First-principles data

formula & space group & functional & result \\
\hline
AuSb2 & Fm-3m & PBE+D3(BJ) & cell volume V 312.3 Å³; number of atoms in the cell 12 \\
ordered MgCuSn0.5Ge0.5 & P-4m2 & r2SCAN+rVV10 & volume of the unit cell 108.6 Å³; number of atoms in the cell 6 \\
BaPt2Be2 & I4/mmm & PBE & conventional cell volume (10 atoms) 196.2 Å³ \\
Cd1 Cu2 Ge1 Se3 Te1 & Cm & HSE06 & volume of the conventional unit cell (16 atoms) 395.2 Å³; volume per atom 24.70 Å³ \\
Ga2 N2 Nb1 Zr3 & P3m1 & r2SCAN+SOC & unit-cell volume 124.7 Å³; number of atoms in the cell 8 \\
Au7 C1 Sn2 & P-31m & r²SCAN & cell volume V 189.5 Å³; number of formula units Z 1 \\
wurtzite InP & P63mc & PBEsol & cell volume 101.6 Å³; number of formula units Z 2; volume per atom 25.39 Å³ \\
Mo2 Ta1 & I4/mmm & MACE-MPA-0 (machine-learned potential) & volume of the conventional unit cell (6 atoms) 98.22 Å³ \\